Calculated properties

Calculations on Hf<sub>15</sub>SiO<sub>32</sub> (P1) with DFT (r2SCAN) yield a volume of 11.2 Å³ per atom.